DFT results

Calculations on Zn2SeTe [Pmc2_1, #26] with PBE+D3(BJ) yield a unit-cell volume (8 atoms) of 205.4 Å³ and a volume per atom of 25.68 Å³.
Calculations on Sc2Ti3O9 [C2/c, #15] with DFT (r2SCAN) yield a unit-cell volume (Z = 4) of 611.0 Å³.
Calculations on cubic perovskite RbCdF3 with DFT-PBEsol yield a unit-cell volume (Z = 1) of 86.46 Å³ and a volume per atom of 17.29 Å³.
Calculations on SrRu2Ga3 [P6/mmm] with DFT (r2SCAN) yield a unit-cell volume of 109.7 Å³ and a number of formula units Z of 1.